Computed values

Crystal; Theory; Remark; Cell volume V [Å³]; Number of formula units Z; Volume per atom [Å³]
inverse spinel Fe3O4; DFT (PBE); not the ground state; 617.9; 8; 11.03